Computed values

We ran PBEsol on Co<sub>3</sub>Ru<sub>3</sub>MoTa (P4mm) and found that its unit-cell volume is 102.1 Å³ and its number of atoms in the cell is 8.
We ran optB86b-vdW on tetragonal LaBiOS<sub>2</sub> and found that its cell volume V is 227.3 Å³ and its number of formula units Z is 2.
We ran PBE on the Na-Eu-Au compound Na<sub>2</sub>EuAu<sub>2</sub> (P-3m1, No. 164) and found that its unit cell volume is 140.8 Å³ and its number of formula units Z is 1.
When Nb<sub>6</sub>Si<sub>3</sub>S<sub>3</sub>TeSe<sub>2</sub> (P31m, No. 157) is calculated with rev-vdW-DF2, the volume of the conventional unit cell (Z = 1) is 300.9 Å³.
We ran r²SCAN on yttrium iridium indium germanide (Y<sub>4</sub>Ir<sub>2</sub>InGe<sub>4</sub>) (C2/m, No. 12) and found that its unit cell volume is 450.3 Å³ and its number of formula units Z is 2.
When ZrSi2-type TiGe<sub>2</sub> is calculated with optB88-vdW, the unit-cell volume (12 atoms) is 203.7 Å³ and the volume per atom is 16.98 Å³.
We ran PBE on Pb2HfTiO6 (P4/mmm) and found that its volume of the conventional unit cell is 134.9 Å³ and its number of formula units Z is 1.
We ran PBE on Th7Ni3 (P63mc) and found that its cell volume V is 522.2 Å³ and its number of atoms in the cell is 20.
We ran r²SCAN on platinum silicide (Pt<sub>3</sub>Si) (Immm, No. 71) and found that its volume of the unit cell (Z = 4) is 256.8 Å³.
When the Ti-Mo compound TiMo<sub>3</sub> (Immm, No. 71) is calculated with PET-OMAD-S (machine-learned potential), the unit cell volume (8 atoms) is 122.1 Å³.
When magnesium indium aluminum selenide (MgInAlSe<sub>4</sub>) (I-4, No. 82) is calculated with r2SCAN+rVV10, the cell volume is 376.6 Å³ and the number of formula units Z is 2.
We ran vdW-DF-cx on Ir and found that its volume of the unit cell (4 atoms) is 56.52 Å³ and its volume per atom is 14.13 Å³.